Simulation summary

DFT-r2SCAN run on apatite-type NaSr3Gd(PO4)3F finished: size of the Sr NMR quadrupolar coupling CQ = 34.8 MHz, highest NQR transition frequency for Sr = 5.70 MHz, main component Vzz of the EFG tensor at Gd = -6.41 ×10²¹ V/m², Gd-site field-gradient asymmetry parameter = 0.00, size of the Gd NMR quadrupolar coupling CQ = 197 MHz, highest NQR transition frequency for Gd = 98.4 MHz
DFT-r2SCAN run on Cs2KBO3 (space group C2) finished: size of the B NMR quadrupolar coupling CQ = 2.51 MHz, highest NQR transition frequency for B = 1.25 MHz
DFT-r2SCAN run on CaAl2GeO6 (space group R-3) finished: size of the Al NMR quadrupolar coupling CQ = 4.50 MHz, highest NQR transition frequency for Al = 1.35 MHz, main component Vzz of the EFG tensor at Ge = 2.65 ×10²¹ V/m², Ge-site field-gradient asymmetry parameter = 0.00, size of the Ge NMR quadrupolar coupling CQ = 12.6 MHz, highest NQR transition frequency for Ge = 2.09 MHz
DFT-r2SCAN run on Mg2NbCo5B2 (space group P4/mbm) finished: size of the Nb NMR quadrupolar coupling CQ = 24.8 MHz, highest NQR transition frequency for Nb = 4.13 MHz, main component Vzz of the EFG tensor at B = -0.34 ×10²¹ V/m², B-site field-gradient asymmetry parameter = 0.07, size of the B NMR quadrupolar coupling CQ = 0.331 MHz, highest NQR transition frequency for B = 0.166 MHz
DFT-r2SCAN run on KMnOsO6 (space group P312) finished: size of the Mn NMR quadrupolar coupling CQ = 4.06 MHz, highest NQR transition frequency for Mn = 1.08 MHz, main component Vzz of the EFG tensor at O = -4.40 ×10²¹ V/m², O-site field-gradient asymmetry parameter = 0.82, size of the O NMR quadrupolar coupling CQ = 2.72 MHz, highest NQR transition frequency for O = 0.741 MHz
DFT-r2SCAN run on Na2Cu2MnTe4 (space group C2/m) finished: size of the Cu NMR quadrupolar coupling CQ = 9.74 MHz, highest NQR transition frequency for Cu = 5.38 MHz, main component Vzz of the EFG tensor at Mn = 1.86 ×10²¹ V/m², Mn-site field-gradient asymmetry parameter = 0.11, size of the Mn NMR quadrupolar coupling CQ = 14.9 MHz, highest NQR transition frequency for Mn = 4.45 MHz
DFT-r2SCAN run on La2GeS5 (space group Pbam) finished: size of the Ge NMR quadrupolar coupling CQ = 18.8 MHz, highest NQR transition frequency for Ge = 3.09 MHz
r2SCAN+rVV10 run on alpha-titanium nitride iodide (space group Pmmn) finished: size of the N NMR quadrupolar coupling CQ = 0.361 MHz, highest NQR transition frequency for N = 0.327 MHz, main component Vzz of the EFG tensor at I = -23.7 ×10²¹ V/m², I-site field-gradient asymmetry parameter = 0.03, size of the I NMR quadrupolar coupling CQ = 394 MHz, highest NQR transition frequency for I = 118 MHz
DFT-r2SCAN run on La2NiIr3Sb4 (space group P-4m2) finished: size of the Ni NMR quadrupolar coupling CQ = 1.74 MHz, highest NQR transition frequency for Ni = 0.871 MHz
r2SCAN+U run on LaCrTeO6 (space group P-31c) finished: size of the O NMR quadrupolar coupling CQ = 5.92 MHz, highest NQR transition frequency for O = 1.68 MHz
DFT-r2SCAN run on Nb3MoS6 (space group P6_322) finished: size of the S NMR quadrupolar coupling CQ = 3.94 MHz, highest NQR transition frequency for S = 2.01 MHz
DFT-r2SCAN run on LaTaSn (space group P4/nmm) finished: size of the Ta NMR quadrupolar coupling CQ = 514 MHz, highest NQR transition frequency for Ta = 110 MHz, main component Vzz of the EFG tensor at Sn = -0.83 ×10²¹ V/m², Sn-site field-gradient asymmetry parameter = 0.00
DFT-r2SCAN run on CaCuSi2 (space group P21/m) finished: size of the Cu NMR quadrupolar coupling CQ = 13.5 MHz, highest NQR transition frequency for Cu = 7.38 MHz
r2SCAN+rVV10 run on Ba2MgBiSb (space group Cmc2_1) finished: size of the Bi NMR quadrupolar coupling CQ = 232 MHz, highest NQR transition frequency for Bi = 38.5 MHz, main component Vzz of the EFG tensor at Sb = 13.0 ×10²¹ V/m², Sb-site field-gradient asymmetry parameter = 0.85, size of the Sb NMR quadrupolar coupling CQ = 171 MHz, highest NQR transition frequency for Sb = 46.4 MHz
DFT-r2SCAN run on LaPtZn (space group Pnma) finished: size of the Zn NMR quadrupolar coupling CQ = 6.24 MHz, highest NQR transition frequency for Zn = 1.66 MHz
DFT-r2SCAN run on Ba2Au7Zn (space group P-4m2) finished: size of the Zn NMR quadrupolar coupling CQ = 8.70 MHz, highest NQR transition frequency for Zn = 2.61 MHz
DFT-r2SCAN run on MgAu2Zn2 (space group I4/mmm) finished: size of the Zn NMR quadrupolar coupling CQ = 2.44 MHz, highest NQR transition frequency for Zn = 0.732 MHz
DFT-r2SCAN run on Ba2Pt4Ga3Al (space group P-4m2) finished: size of the Al NMR quadrupolar coupling CQ = 1.00 MHz, highest NQR transition frequency for Al = 0.301 MHz
DFT-r2SCAN run on Eu(OH)Br (space group C2/m) finished: size of the O NMR quadrupolar coupling CQ = 7.85 MHz, highest NQR transition frequency for O = 2.35 MHz, main component Vzz of the EFG tensor at H = 4.46 ×10²¹ V/m², H-site field-gradient asymmetry parameter = 0.00, size of the H NMR quadrupolar coupling CQ = 0.308 MHz, highest NQR transition frequency for H = 0.232 MHz
DFT-r2SCAN run on UTc2Cu (space group P4/mmm) finished: size of the Cu NMR quadrupolar coupling CQ = 9.42 MHz, highest NQR transition frequency for Cu = 4.71 MHz
DFT-r2SCAN run on HfZrNi4In2 (space group P-6m2) finished: size of the Zr NMR quadrupolar coupling CQ = 22.0 MHz, highest NQR transition frequency for Zr = 6.60 MHz, main component Vzz of the EFG tensor at In = 20.3 ×10²¹ V/m², In-site field-gradient asymmetry parameter = 0.00, size of the In NMR quadrupolar coupling CQ = 379 MHz, highest NQR transition frequency for In = 63.2 MHz
DFT-r2SCAN run on perovskite strontium tantalum oxynitride (space group I4/mcm) finished: size of the Ta NMR quadrupolar coupling CQ = 2936 MHz, highest NQR transition frequency for Ta = 629 MHz, main component Vzz of the EFG tensor at O = -3.01 ×10²¹ V/m², O-site field-gradient asymmetry parameter = 0.60, size of the O NMR quadrupolar coupling CQ = 1.86 MHz, highest NQR transition frequency for O = 0.526 MHz
DFT-r2SCAN run on BaCaZn2Si2 (space group P-3m1) finished: size of the Ca NMR quadrupolar coupling CQ = 0.075 MHz, highest NQR transition frequency for Ca = 0.016 MHz, main component Vzz of the EFG tensor at Zn = 11.7 ×10²¹ V/m², Zn-site field-gradient asymmetry parameter = 0.00, size of the Zn NMR quadrupolar coupling CQ = 34.4 MHz, highest NQR transition frequency for Zn = 10.3 MHz
DFT-r2SCAN run on SrCu2O3 (space group Cmmm) finished: size of the Cu NMR quadrupolar coupling CQ = 13.5 MHz, highest NQR transition frequency for Cu = 7.15 MHz